Calculated properties

At the r2SCAN level, Ga$_3$PtSr$_2$ [Pmm2] shows a number of 5d electrons per platinum atom in filled states of 9.2, a platinum 5d band centre (filled states only, Fermi level at zero) of -3.09 eV, a number of 4s electrons per gallium atom in filled states of 1.3, a gallium 4s band centre (filled states only, Fermi level at zero) of -6.36 eV, a number of 4p electrons per gallium atom in filled states of 2.5 and a gallium 4p band centre (filled states only, Fermi level at zero) of -2.20 eV. According to r2SCAN+rVV10, ScKFr$_2$I$_6$ [Fm-3m] has a number of 3p electrons per potassium atom in filled states of 6.0, a potassium 3p band centre (filled states only, valence band top at zero) of -12.84 eV, a number of 3d electrons per scandium atom in filled states of 1.6, a number of 5p electrons per iodine atom in filled states of 5.6 and an iodine 5p band centre (filled states only, valence band top at zero) of -1.22 eV. At the r2SCAN level, Zn2GeS4 [I-42m] shows a number of 3d electrons per zinc atom in filled states of 10, a zinc 3d band centre (filled states only, valence band top at zero) of -5.99 eV, a number of 4s electrons per germanium atom in filled states of 1.2, a germanium 4s band centre (filled states only, valence band top at zero) of -10.06 eV, a number of 4p electrons per germanium atom in filled states of 2.2 and a number of 3p electrons per sulfur atom in filled states of 4.9. At the r2SCAN level, PdZrGe [Pnma] shows a number of 4p electrons per germanium atom in filled states of 3.1 and a germanium 4p band centre (filled states only, Fermi level at zero) of -3.31 eV. At the r2SCAN+U level, Tc$_2$NiTlO$_8$ [C2/m] shows a number of 6s electrons per thallium atom in filled states of 1.9, a thallium 6s band centre (filled states only, Fermi level at zero) of -4.86 eV, a number of 6p electrons per thallium atom in filled states of 0.4, a thallium 6p band centre (filled states only, Fermi level at zero) of -5.78 eV, a number of 3d electrons per nickel atom in filled states of 8.2 and a nickel 3d band centre (filled states only, Fermi level at zero) of -4.58 eV. According to r2SCAN, Sc$_6$PS$_2$ [C2/m] has a number of 3d electrons per scandium atom in filled states of 1.9, a scandium 3d band centre (filled states only, Fermi level at zero) of -1.88 eV, a number of 3p electrons per phosphorus atom in filled states of 4.0, a phosphorus 3p band centre (filled states only, Fermi level at zero) of -3.34 eV, a number of 3p electrons per sulfur atom in filled states of 4.7 and a sulfur 3p band centre (filled states only, Fermi level at zero) of -5.31 eV. At the r2SCAN level, ScMg3Cu4 [P4/mmm] shows a number of 3d electrons per scandium atom in filled states of 2.1, a scandium 3d band centre (filled states only, Fermi level at zero) of -1.97 eV, a number of 3d electrons per copper atom in filled states of 9.8 and a copper 3d band centre (filled states only, Fermi level at zero) of -3.21 eV. According to r2SCAN+rVV10, Cs2SiTeSe2 [C2/m] has a number of 5p electrons per cesium atom in filled states of 6.0, a cesium 5p band centre (filled states only, valence band top at zero) of -8.18 eV, a number of 3p electrons per silicon atom in filled states of 2.3, a number of 5s electrons per tellurium atom in filled states of 1.8, a tellurium 5s band centre (filled states only, valence band top at zero) of -9.82 eV and a number of 5p electrons per tellurium atom in filled states of 4.8. According to r2SCAN, EuHfRh2 [P4/mmm] has a number of 5d electrons per europium atom in filled states of 1.7, a europium 5d band centre (filled states only, Fermi level at zero) of -2.26 eV, a number of 4f electrons per europium atom in filled states of 6.8, a europium 4f band centre (filled states only, Fermi level at zero) of -0.40 eV, a number of 5d electrons per hafnium atom in filled states of 2.7 and a hafnium 5d band centre (filled states only, Fermi level at zero) of -3.17 eV. According to r2SCAN, Ga$_2$BaSiO$_6$ [C2/c] has a number of 3p electrons per silicon atom in filled states of 0.9, a silicon 3p band centre (filled states only, valence band top at zero) of -4.09 eV, a number of 2p electrons per oxygen atom in filled states of 5.1 and an oxygen 2p band centre (filled states only, valence band top at zero) of -2.14 eV. According to r2SCAN, SnTa$_6$Ti [Amm2] has a number of 5p electrons per tin atom in filled states of 3.0 and a tin 5p band centre (filled states only, Fermi level at zero) of -3.56 eV. According to r2SCAN, Zn$_2$Pd [Cmcm] has a number of 4d electrons per palladium atom in filled states of 9.6, a palladium 4d band centre (filled states only, Fermi level at zero) of -3.41 eV, a number of 3d electrons per zinc atom in filled states of 10 and a zinc 3d band centre (filled states only, Fermi level at zero) of -7.65 eV.